According to DFT (r2SCAN), MnAu$_4$Zn$_3$ intermetallic (I4/mmm) has a total magnetic moment per formula unit of 4.17 μB.
According to DFT (r2SCAN), LaNbF8 (Cccm) has a total spin moment per formula unit of 0.00 μB.
At the HSEsol level, PbO-type ferrous selenide (remark: in its own antiferromagnetic order) shows a net moment per formula unit of 0.00 μB.
At the DFT (PBE) level, HfPd$_3$ intermetallic (Pm$\bar{3}$m) shows a net magnetic moment of 0.00 μB/formula unit.
At the r2SCAN+rVV10 level, OsSiTe (P21/c) shows a net moment per formula unit of 0.00 μB.
According to r2SCAN+U, Mg$_2$NiO$_4$ (magnesium nickel oxide) (Cmmm) has a magnetic moment of 0.00 μB/formula unit.
According to BEEF-vdW, franklinite (ZFO) (remark: in its own antiferromagnetic order) has a net magnetic moment of 0.00 μB/formula unit.
According to DFT (PBEsol), NiRh$_4$In$_3$ intermetallic (Im$\bar{3}$m) (remark: the magnetic order is undecided) has a magnetic moment per formula unit of 0.00 μB.
According to revPBE, lithium iron arsenide (LiFeAs) (P4/nmm) has a total spin moment of 0.45 μB per formula unit.
At the r2SCAN+rVV10 level, CrPtF$_6$ (chromium platinum fluoride) (P$\bar{3}$1c) (remark: another spin order may be lower) shows a magnetic moment of 4.0 μB per formula unit.
According to DFT (r2SCAN), PdPb$_9$ intermetallic (I4/m) has a magnetic moment of 0.00 μB/formula unit.
At the DFT (r2SCAN) level, IrPtAg$_2$ intermetallic (Pmm2) shows a total magnetization per formula unit of 0.36 μ_B.